Computed values

* Mn2Ge (P63/mmc): HSE12 calculated E_g 0.0 eV
* Ba2BiMnO6 (Fm-3m): r2SCAN+U calculated E_g 0.0 eV
* GePbSi3C4Sn (P1): hybrid DFT (HSE06) calculated E_g 1.5 eV
* ZnAlAsS (R3m): hybrid DFT (HSE06) calculated E_g 2.3 eV
* wurtzite beryllium selenide (P63mc), strained +3% in shear between [1-100] and [11-20]: hybrid DFT (HSE06) calculated E_g 4.0 eV [lab value: unstrained BeSe (F-43m): band gap 4.2 eV]
* BaCa2Sn (Cmcm), (001) surface, 13.5 Å film: rev-vdW-DF2 calculated E_g 0.0 eV
* CrPt6Sb (P4/mmm): optPBE-vdW calculated E_g 0.0 eV
* MnAlBr5 (C2/c): hybrid DFT (HSE06) calculated E_g 4.2 eV